| Compound | Method | Remark | Result |
|---|---|---|---|
| tetragonal Ba2SnO4 (001) on orthorhombic perovskite BaTiO3 (100), coincidence cell 3 | r2SCAN+rVV10 with HSE06 band edges | - | ΔE_v (Ba2SnO4 relative to BaTiO3) 0.127 eV; ΔE_c (Ba2SnO4 relative to BaTiO3) 1.03 eV |
| P4/nmm SnO(001) on Cmcm NaAlF4(010) | r2SCAN+rVV10 with HSE06 band edges | - | ΔE_v (SnO relative to NaAlF4) 5.29 eV; ΔE_c (SnO relative to NaAlF4) -3.76 eV |
| cubic antiperovskite Sr3BiN (100) on cubic ZnS (100), coincidence cell 2 | r2SCAN+rVV10 with HSE06 band edges | - | ΔE_v (Sr3BiN relative to ZnS) 2.55 eV; ΔE_c (Sr3BiN relative to ZnS) -0.128 eV |
| cubic SrCl2 (110) on InSe (0001) [P63/mmc] | r2SCAN+rVV10 with HSE06 band edges | - | ΔE_v (SrCl2 relative to InSe) -1.63 eV; ΔE_c (SrCl2 relative to InSe) 3.89 eV |
| NaCl-type LiH (100) on tetragonal BaTiO3 (100) | r2SCAN+rVV10 with HSE06 band edges | - | ΔE_v (LiH relative to BaTiO3) 1.82 eV; ΔE_c (LiH relative to BaTiO3) 2.50 eV |
| hexagonal InN (11-20) on rhombohedral BaTiO3 (11-20) | r2SCAN+rVV10 with HSE06 band edges | - | ΔE_v (InN relative to BaTiO3) 1.70 eV; ΔE_c (InN relative to BaTiO3) -1.28 eV |
| wurtzite-stannite Cu2CdSiS4 (010) on monoclinic As2Te3 (001) | r2SCAN+rVV10 with HSE06 band edges | - | ΔE_v (Cu2CdSiS4 relative to As2Te3) -0.97 eV; ΔE_c (Cu2CdSiS4 relative to As2Te3) 0.72 eV |
| scheelite-type SrZnF4 (101) on cubic Ge (111), coincidence cell 3 | r2SCAN+rVV10 with HSE06 band edges | - | ΔE_v (SrZnF4 relative to Ge) -4.65 eV; ΔE_c (SrZnF4 relative to Ge) 2.34 eV |
| tetragonal Bi2O2Se (103) on cubic AgSbF6 (110) | r2SCAN+rVV10 with HSE06 band edges | - | ΔE_v (Bi2O2Se relative to AgSbF6) 1.65 eV |
| tetragonal LiOH (001) on rhombohedral RbLaO2 (10-14) | r2SCAN+rVV10 with HSE06 band edges | - | ΔE_v (LiOH relative to RbLaO2) -2.65 eV; ΔE_c (LiOH relative to RbLaO2) -1.21 eV |
| tetragonal RuIn3 (101) on orthorhombic P2O5 (100) | r2SCAN+rVV10 with HSE06 band edges | - | ΔE_v (RuIn3 relative to P2O5) 6.46 eV; ΔE_c (RuIn3 relative to P2O5) -0.583 eV |
| tetragonal AgInS2 (110) on tetragonal ZnSiAs2 (110) | r2SCAN+rVV10 with dielectric-dependent hybrid r2SCAN band edges | not checked against measurements | ΔE_v (AgInS2 relative to ZnSiAs2) -0.94 eV; ΔE_c (AgInS2 relative to ZnSiAs2) -0.96 eV |
| cubic SrTiO3 (110) on rhombohedral KLaO2 (10-14) | r2SCAN+rVV10 with HSE06 band edges | - | ΔE_v (SrTiO3 relative to KLaO2) -1.69 eV; ΔE_c (SrTiO3 relative to KLaO2) -3.49 eV |
| cubic SiGe (110) on cubic CaF2 (110) | r2SCAN+rVV10 with HSE06 band edges | - | ΔE_v (SiGe relative to CaF2) 7.42 eV; ΔE_c (SiGe relative to CaF2) -1.06 eV |
| chalcopyrite MgGeP2 (001) on tetragonal Sr2TiO4 (001), coincidence cell 2 | r2SCAN+rVV10 with HSE06 band edges | - | ΔE_v (MgGeP2 relative to Sr2TiO4) 3.40 eV; ΔE_c (MgGeP2 relative to Sr2TiO4) 1.95 eV |
| I-42d CuAlTe2(110) on P42/mnm TiO2(101) | r2SCAN+rVV10 with HSE06 band edges | - | ΔE_v (CuAlTe2 relative to TiO2) 2.46 eV; ΔE_c (CuAlTe2 relative to TiO2) 1.20 eV |
| Pm-3m SrZrO3(100) on P42/mnm TiO2(100) | r2SCAN+rVV10 with HSE06 band edges | - | ΔE_v (SrZrO3 relative to TiO2) -0.558 eV; ΔE_c (SrZrO3 relative to TiO2) 0.916 eV |
| Pm-3m ScF3(100) on I4/m Ga2Te5(121) | r2SCAN+rVV10 with HSE06 band edges | - | ΔE_v (ScF3 relative to Ga2Te5) -5.69 eV; ΔE_c (ScF3 relative to Ga2Te5) 1.60 eV |
| C2/c Y2GeO5(20-1) on C2/m ZnV2O6(10-1) | r2SCAN+rVV10 with HSE06 band edges | - | ΔE_v (Y2GeO5 relative to ZnV2O6) 0.01 eV; ΔE_c (Y2GeO5 relative to ZnV2O6) 2.29 eV |
| cubic CdTe (110) on tetragonal HgCdTe2 (100) [zincblende (110)], coincidence cell 2 | r2SCAN+rVV10 | not checked against measurements | ΔE_v (CdTe relative to HgCdTe2) -0.22 eV; ΔE_c (CdTe relative to HgCdTe2) 0.66 eV |
| tetragonal AgGaSe2 (110) on tetragonal AlInP2 (100) [zincblende (110)], coincidence cell 2 | r2SCAN+rVV10 with dielectric-dependent hybrid r2SCAN band edges | this method missed its lab check | ΔE_v (AgGaSe2 relative to AlInP2) 0.04 eV; ΔE_c (AgGaSe2 relative to AlInP2) -0.73 eV |
| cubic NaF (100) on rhombohedral Ba3As2O8 (01-12) | r2SCAN+rVV10 with HSE06 band edges | - | ΔE_v (NaF relative to Ba3As2O8) -1.77 eV; ΔE_c (NaF relative to Ba3As2O8) 0.792 eV |
| P-3m1 La2O3(0001) on P2/c GdTaO4(010) | r2SCAN+rVV10 with HSE06 band edges | 4f levels left out | ΔE_v (La2O3 relative to GdTaO4) 1.03 eV; ΔE_c (La2O3 relative to GdTaO4) 0.700 eV |
| I-42d CuBS2(101) on P2/c InNbO4(010) | r2SCAN+rVV10 with HSE06 band edges | - | ΔE_v (CuBS2 relative to InNbO4) 2.73 eV; ΔE_c (CuBS2 relative to InNbO4) 0.60 eV |
| tetragonal Ba4Sb2O (101) on rhombohedral TlBiTe2 (0001) | r2SCAN+rVV10 with HSE06 band edges | - | ΔE_v (Ba4Sb2O relative to TlBiTe2) 0.293 eV; ΔE_c (Ba4Sb2O relative to TlBiTe2) 1.05 eV |
| rhombohedral BiI3 (01-12) on tetragonal BaSrTi2O6 (110) [perovskite (100)] | r2SCAN+rVV10 with HSE06 band edges | - | ΔE_v (BiI3 relative to BaSrTi2O6) 1.72 eV |
| cubic ZrO2 (110) on M'-type GdTaO4 (001) | r2SCAN+rVV10 with HSE06 band edges | 4f levels left out | ΔE_v (ZrO2 relative to GdTaO4) 0.775 eV; ΔE_c (ZrO2 relative to GdTaO4) 0.168 eV |
| P21/m Zn3Mo2O9(10-2) on Pnma Sr3GeO(010) | r2SCAN+rVV10 with HSE06 band edges | - | ΔE_v (Zn3Mo2O9 relative to Sr3GeO) -3.92 eV; ΔE_c (Zn3Mo2O9 relative to Sr3GeO) -0.18 eV |
| P21/m PbTi3O7(100) on P21/c LaTaO4(001) | r2SCAN+rVV10 with HSE06 band edges | - | ΔE_v (PbTi3O7 relative to LaTaO4) 1.01 eV; ΔE_c (PbTi3O7 relative to LaTaO4) -0.707 eV |
| monoclinic LaTaO4 (001) on tetragonal ZnF2 (100), coincidence cell 2 | r2SCAN+rVV10 with HSE06 band edges | - | ΔE_v (LaTaO4 relative to ZnF2) 0.939 eV; ΔE_c (LaTaO4 relative to ZnF2) -0.216 eV |
| trigonal SiO2 (10-11) on orthorhombic Li2PdO2 (001), coincidence cell 2 | r2SCAN+rVV10 with HSE06 band edges | - | ΔE_v (SiO2 relative to Li2PdO2) -2.52 eV; ΔE_c (SiO2 relative to Li2PdO2) 2.10 eV |
| hexagonal GaN (0001)A on cubic BP (111)B | r2SCAN+rVV10 with HSE06 band edges | - | ΔE_v (GaN relative to BP) -1.55 eV |